{"compound": "a-Fe62Co14Ni7B17 (at.%)", "method": "r2SCAN", "remark": "a learned potential made the glass; this method failed its lab check", "lattice thermal conductivity κL at 300 K [W/m-K]": 0.95}
{"compound": "RbMo(SO4)2", "space_group": "#147", "system": "T/K = 300", "method": "r²SCAN+U", "phonon thermal conductivity in the c direction inside one 100 nm grain [W/m-K]": 0.52}
{"compound": "Rb4OBrCl", "space_group": "Cmcm", "method": "r²SCAN+rVV10", "energy above the hull (EAH) [meV atom⁻¹]": 35, "cohesion energy [eV/atom]": 2.96, "mass density [g/cm3]": 3.27}
{"compound": "AgSbS3", "space_group": "R-3", "method": "r²SCAN+rVV10", "volume [Å³ per atom]": 21.9}
{"compound": "ordered Cd0.25Hg0.75S0.75Se0.25", "space_group": "#160", "method": "LDA", "heat of formation [eV/atom]": -0.34}
{"compound": "NbSeCl3", "space_group": "#13", "method": "r²SCAN+rVV10", "band-gap shift per unit pressure [meV/GPa]": -55.6, "calculated slope of Eg versus the natural logarithm of volume [eV]": 0.90, "calculated direct band gap deformation potential ∂Eg,dir/∂ln V [eV]": 0.76, "bulk modulus of elasticity [GPa]": 16.2}
{"compound": "intermetallic Y5RuAu2", "space_group": "#55", "method": "r2SCAN", "calculated electronic band gap Eg with SOC included [eV]": 0.00}
{"compound": "silver copper oxide (Ag2CuO4)", "space_group": "#14", "method": "r²SCAN+U", "remark": "without LO-TO splitting", "highest phonon wavenumber at q = 0 (without LO–TO splitting) [1/cm]": 606}
{"compound": "Sc3BiSeTe5", "space_group": "#8", "system": "(100) plane strained biaxially by +2%", "method": "r²SCAN+rVV10", "strain energy [meV atom⁻¹]": 6.382, "average in-plane normal stress (+ tensile, − compressive) [GPa]": 1.645}
{"compound": "barium magnesium copper phosphide (Ba2Mg2CuP3)", "space_group": "#194", "system": "T/K = 600", "method": "r2SCAN", "wavenumber below which vibrational modes carry 50% of the heat current [1/cm]": 70, "wavenumber below which vibrational modes carry 90% of the heat current [1/cm]": 209}
{"compound": "trigonal AgScSe2(10-10) on top of rhombohedral antimony telluride (0001)", "method": "r²SCAN+rVV10", "work of interfacial separation [J m-2]": 0.311, "minimum atom–atom distance between film and substrate [Å]": 2.91, "interfacial dipole [eV]": 0.681}
{"compound": "magnesium platinum nitride (Mg3PtN)", "space_group": "#221", "method": "r2SCAN", "B0 [GPa]": 107}
{"compound": "calcium telluride (Ca6Te5)", "space_group": "#12", "method": "r²SCAN+rVV10", "heat of formation [eV/atom]": -1.68}
{"compound": "Ge3Si", "space_group": "Pmma", "system": "-1.5% biaxial strain in the (010) plane", "method": "rSCAN", "strain energy [meV atom⁻¹]": 5.909, "average in-plane normal stress (+ tensile, − compressive) [GPa]": -2.903}
{"compound": "intermetallic Rb3K2AuBi2", "space_group": "#166", "method": "r²SCAN shifted to the HSE06 gap+SOC", "calculated E_onset − Eg [eV]": 0.64, "optical absorption edge at 10 μm⁻¹ (direct transitions only) [eV]": 1.63, "direct-transition absorption coefficient α(589 nm) [per μm]": 19, "maximum theoretical PV efficiency for a 0.5-micrometer-thick absorber (direct absorption only) [%]": 8.2}
{"compound": "BaTaO2N", "space_group": "P4/mmm", "method": "r2SCAN", "shear modulus of elasticity [GPa]": 137, "Young's modulus [GPa]": 336, "Poisson coefficient": 0.23, "mass density [g/cm3]": 8.76, "bulk modulus of elasticity [GPa]": 204, "universal anisotropy index (5G_V/GR + KV/KR − 6)": 0.04}
{"compound": "α-Hg2Te2O7", "method": "r2SCAN", "shear modulus of elasticity [GPa]": 35.6, "Young's modulus [GPa]": 93.9, "Poisson coefficient": 0.32, "mass density [g/cm3]": 8.48, "bulk modulus of elasticity [GPa]": 84.4, "universal anisotropy index (5G_V/GR + KV/KR − 6)": 1.4}
{"compound": "HfZr2IrCu2Al3", "space_group": "Amm2", "method": "r2SCAN", "Hf-site Vzz [×10²¹ V/m²]": -11.7, "magnitude of CQ(Hf) [MHz]": 953, "Hf NQR frequency ν_NQR (highest line) [MHz]": 202, "Zr-site Vzz [×10²¹ V/m²]": -4.83, "EFG asymmetry parameter η at the Zr site": 0.06}
{"compound": "PdNi7Ge4", "space_group": "Pm", "system": "Fe substituting for Ni (site 2 of 7), 1 in 14", "method": "r2SCAN", "D(E) averaged from about 0.4 eV below to about 0.4 eV above EF [states/eV per atom]": 0.473}
{"compound": "Hg2ZnSe3", "space_group": "P3m1", "system": "neutral Se vacancy (next to 3 Hg and 1 Zn), 24-atom cell, from the pure elements", "method": "OFR2", "ΔEf [eV]": 1.79}
{"compound": "intermetallic Rh6In5Al", "space_group": "#65", "method": "r2SCAN", "Rh 4d orbital occupancy per atom": 8.5, "band center ε_4d − EF of occupied Rh states [eV]": -2.76, "In 5s orbital occupancy per atom": 0.9, "band center ε_5s − EF of occupied In states [eV]": -7.25, "In 5p orbital occupancy per atom": 2.0, "band center ε_5p − EF of occupied In states [eV]": -4.42}
{"compound": "La5Pd5Ag2", "space_group": "C2/m", "method": "r2SCAN", "⟨V_Bader⟩(La) [Å³]": 23.2, "⟨V_Bader⟩(Pd) [Å³]": 27.0, "⟨V_Bader⟩(Ag) [Å³]": 23.5}
{"compound": "GeReS3", "space_group": "#14", "method": "r2SCAN", "calculated energy gap [eV]": 1.01}
{"compound": "interface between Sc3In and hafnium oxide", "method": "r²SCAN with HSE06 band edges", "remark": "a learned potential made the glass; doubtful", "φBp [eV]": 4.489}
{"compound": "intermetallic Sc4Ir3Zn", "space_group": "#139", "method": "r2SCAN", "imaginary dielectric function ε2 (interband only) at 0.5 eV": 75, "imaginary dielectric function ε2 (interband only) at 0.75 eV": 54, "imaginary dielectric function ε2 (interband only) at 1 eV": 50, "imaginary dielectric function ε2 (interband only) at 1.25 eV": 42, "imaginary dielectric function ε2 (interband only) at 1.5 eV": 22, "imaginary dielectric function ε2 (interband only) at 2 eV": 10}
{"compound": "zinc manganese oxide (Zn3MnO4)", "space_group": "#31", "method": "r²SCAN+U and HSE06", "maximum TSM electromechanical coupling k² [%]": 17.1, "maximum effective transverse piezoelectric stress constant of a clamped thin film [C/m2]": 1.34, "largest energy harvesting figure of merit e31,f²/ε [GPa]": 20.2}
{"compound": "Ba2MnSe4", "space_group": "Pnma", "method": "r²SCAN+rVV10", "Ba 5p orbital occupancy per atom": 6.0, "band center ε_5p − EF of occupied Ba states [eV]": -12.96, "Mn 3d orbital occupancy per atom": 5.5, "band center ε_3d − EF of occupied Mn states [eV]": -2.99, "Se 4p orbital occupancy per atom": 5.0, "band center ε_4p − EF of occupied Se states [eV]": -2.35}
{"compound": "TiGe2O6", "space_group": "#15", "system": "n-type carriers", "method": "HSE06+SOC", "Seebeck coefficient at 900 K and a carrier concentration of 1e+18 cm⁻³ [μV/K]": -805, "Seebeck coefficient at 900 K and a carrier concentration of 1e+19 cm⁻³ [μV/K]": -607, "Seebeck coefficient at 900 K and a carrier concentration of 1e+20 cm⁻³ [μV/K]": -409, "Seebeck coefficient at 900 K and a carrier concentration of 1e+21 cm⁻³ [μV/K]": -218}
{"compound": "hafnium tungsten boride (HfWB3)", "space_group": "#63", "method": "r2SCAN", "magnetic moment per atom [μB per atom]": 0.00}
{"compound": "samarium scandium selenide (SmScSe3)", "space_group": "#63", "method": "r2SCAN", "energy offset between the first and second valence bands [eV]": 0.22}
{"compound": "intermetallic Zr3PtPd2Al3", "space_group": "#189", "method": "PBEsol", "B0 [GPa]": 152}
{"compound": "lithium calcium nitride (LiCaN)", "space_group": "#62", "method": "diffusion Monte Carlo on cohesion (with LDA's fixed nodes, against r²SCAN)", "diffusion Monte Carlo correction to the cohesive energy [eV/atom]": -0.12}